GGA-PBEsol predicts that Mg2Ga2O5 [P6_3/mmc] has a unit-cell volume of 197.3 Å³, a number of atoms in the cell of 18 and a volume per atom of 10.96 Å³.
r²SCAN gives anti-Ruddlesden–Popper Ca4As2O a unit-cell volume (14 atoms) of 316.4 Å³ and a volume per atom of 22.60 Å³.
GGA-PBEsol predicts that CaOsPtSi2 [I-4m2] has a unit-cell volume (Z = 2) of 167.1 Å³ and a volume per atom of 16.71 Å³.
DFT-LDA gives SnSiAs2 [I-42d] a unit-cell volume of 361.9 Å³, a number of formula units Z of 4 and a volume per atom of 22.62 Å³.
r²SCAN predicts that HfTa2Sn3 [Fmmm] has a unit-cell volume (192 atoms) of 4034 Å³ and a volume per atom of 21.01 Å³.
r²SCAN gives Zr3Ni6Ga2 [Im-3m] a unit-cell volume (44 atoms) of 620.8 Å³.
r²SCAN gives Ba2Pt5Ag5 [Pmmm] a unit-cell volume of 246.4 Å³ and a number of atoms in the cell of 12.
HSE03 predicts that Y3IrNi2 [P4/mmm] has a unit-cell volume of 116.5 Å³ and a number of formula units Z of 1.
SevenNet-0 (machine-learned potential) gives BaTiO2S [Pm] a unit-cell volume of 91.66 Å³ and a number of formula units Z of 1.
r²SCAN predicts that LaPd4Au2 [I4/mmm] has a unit-cell volume of 255.6 Å³ and a number of atoms in the cell of 14.
MACE-MPA-0 (machine-learned potential) gives AuPdIn8 [C222] a unit-cell volume of 501.3 Å³ and a number of formula units Z of 2.
PBE+D3(BJ) gives ZnHgI4 [P-4m2] a unit-cell volume of 227.4 Å³ and a number of formula units Z of 1.
PET-OMat-S (machine-learned potential) gives MgIr2Al [Fm-3m] a unit-cell volume of 228.0 Å³, a number of atoms in the cell of 16 and a volume per atom of 14.25 Å³.
GGA-PBE gives galena (PbS) a unit-cell volume (8 atoms) of 216.8 Å³.
r²SCAN+rVV10 predicts that bornhardtite (Co3Se4) has a unit-cell volume (Z = 8) of 980.6 Å³.
vdW-DF predicts that TaWO5 [Amm2] has a unit-cell volume of 197.2 Å³ and a number of formula units Z of 2.
rev-vdW-DF2 gives HfNbSe2Te2 [P3m1] a unit-cell volume of 159.3 Å³ and a number of atoms in the cell of 6.
r²SCAN predicts that MnPd4In [P2/m] has a unit-cell volume of 188.0 Å³ and a number of formula units Z of 2.
GGA-PBEsol predicts that CdSb2 [Pna21] has a unit-cell volume (12 atoms) of 421.0 Å³.
GGA-PBEsol gives MgPtPd2 [P4/mmm] a unit-cell volume (Z = 1) of 59.62 Å³.
r²SCAN gives NbN [Fm-3m] a unit-cell volume of 85.76 Å³ and a number of formula units Z of 4.
HSE12s predicts that Y4Zr4Pb3Sb [I4mm] has a unit-cell volume (Z = 2) of 636.2 Å³.
BEEF-vdW gives CaAgZnAl2 [Imm2] a unit-cell volume (10 atoms) of 209.9 Å³.
r²SCAN predicts that YCo2AlC [Cmcm] has a unit-cell volume of 271.8 Å³ and a number of formula units Z of 4.
r²SCAN gives NH6AsO4 [I-42d] a unit-cell volume (Z = 4) of 448.3 Å³ and a volume per atom of 9.340 Å³.
r²SCAN gives TiCuSi2 [P4/nmm] a unit-cell volume (Z = 2) of 108.7 Å³.
r²SCAN+rVV10 gives NaAg2SbS3 [Cc] a unit-cell volume of 646.0 Å³ and a number of formula units Z of 4.
EAM (force field) predicts that Fe3Co2Ni [Cmmm] (remark: doubtful: it relaxed to a cell whose proportions differ from the given one's by over 8%) has a unit-cell volume (Z = 2) of 137.1 Å³.
r²SCAN predicts that CaRh2 [Fd-3m] has a unit-cell volume (24 atoms) of 422.2 Å³ and a volume per atom of 17.59 Å³.
GGA-PBEsol gives SrCoAl4 [Pmma] a unit-cell volume of 220.1 Å³ and a number of atoms in the cell of 12.
r²SCAN predicts that CdPbSb2 [I-42d] has a unit-cell volume of 585.9 Å³, a number of formula units Z of 4 and a volume per atom of 36.62 Å³.
vdW-DF-cx predicts that Gd2Te5 [Cmcm] has a unit-cell volume (Z = 4) of 814.2 Å³ and a volume per atom of 29.08 Å³.